## WSeTe on ZrSeS
r2SCAN+rVV10 with HSE06 band edges results
remark: unreliable, as it has next to no gap
electron barrier from the lower sheet into the upper: 1.38 eV

## Ru2Si contact to Si(110), with H segregation
r2SCAN with HSE06 band edges results
remark: this method failed its lab check
electron barrier: 0.64 eV
hole barrier: 0.48 eV

## trigonal HfSi2C3 (P3m1, trigonal), substitutional In impurity at the Si site (site 3 of 4), 1 of 16 replaced
r2SCAN+rVV10 results
substitution energy: 3.34 eV

## D03 AlCu3, under uniaxial strain of -1% in the [001] direction
EAM (force field) results
lowest optical phonon at the zone centre (negative if imaginary): 159.9 cm⁻¹